Sr2NpHfO6 in C2/m by r2SCAN → cell volume (20 atoms) 296.6 Å³
monoclinic LiGe2P3 in No. 9 by optPBE-vdW → volume of the conventional unit cell (24 atoms) 503.5 Å³
orthorhombic TiTaW4 in No. 65 by r2SCAN → unit-cell volume 194.5 Å³, number of atoms in the cell 12
Cs2AgCuO4 in Amm2 by PBEsol → cell volume 362.3 Å³, number of atoms in the cell 16
orthorhombic RbPm2F7 in No. 65 by r2SCAN → volume of the unit cell (20 atoms) 380.0 Å³
tetragonal GaB4P4Sb in No. 82 by PET-OMat-S (machine-learned potential) → volume of the unit cell 289.2 Å³, number of atoms in the cell 20, volume per atom 14.46 Å³
hexagonal Y3Mg4Al2 in No. 189 by PBE → volume of the conventional unit cell 221.7 Å³, number of formula units Z 1, volume per atom 24.63 Å³
orthorhombic YMnRu in No. 74 by r2SCAN → cell volume 216.8 Å³, number of formula units Z 4
rhombohedral Mg3(AsO4)2 in No. 166 by r2SCAN → unit-cell volume (hexagonal axes, 39 atoms) 414.6 Å³
monoclinic RuNiCu4Al6 in No. 10 by LDA → unit-cell volume 157.7 Å³, number of formula units Z 1
TlPt2Se3 in P63mc by r2SCAN → unit cell volume (Z = 4) 587.8 Å³, volume per atom 24.49 Å³
orthorhombic GeTa2Te4 in No. 58 by r2SCAN+rVV10 → unit cell volume (Z = 2) 361.9 Å³
triclinic CdZn3O4 in No. 1 by PBEsol → conventional cell volume 102.9 Å³, number of formula units Z 1, volume per atom 12.87 Å³
tetragonal MnFe2CoNi2 in No. 99 by PET-OMat-S (machine-learned potential) → volume of the conventional unit cell 66.01 Å³, number of formula units Z 1
cubic CrFeRhGe in No. 216 by mBEEF → unit cell volume 200.7 Å³, number of atoms in the cell 16
orthorhombic SnHfN2 in No. 46 by LDA → unit cell volume 258.8 Å³, number of formula units Z 4